compound	symmetry	functional	result
TiSiC2	R3m	PBE	cell volume V (hexagonal axes) 142.1 Å³; number of atoms in the cell 12; volume per atom 11.84 Å³
ZrPtGe	F-43m	PET-OMAD-S (machine-learned potential)	cell volume (Z = 4) 230.7 Å³; volume per atom 19.22 Å³